{"formula": "TeSe2", "sg": "R-3m", "case": "electrons", "xc": "r²SCAN+SOC", "remark": "The undoped crystal's own electrons and holes change the coefficient by 10 μV/K or more up to 10¹⁸ per cm³ at 300 K, up to 10¹⁹ at 600 K and up to 10¹⁹ at 900 K, and the second set's often at heavier doping and lower temperature too. Those values hang on the gap, and on giving electrons and holes the same relaxation time. r2SCAN usually makes a gap too narrow. HSE06 gives these bands a gap of 0.21 eV", "Seebeck coefficient at 600 K (doping 1e+18 per cm³) [μV/K]": -49, "Seebeck coefficient at 600 K (doping 1e+19 per cm³) [μV/K]": -102, "Seebeck coefficient at 600 K (doping 1e+20 per cm³) [μV/K]": -75}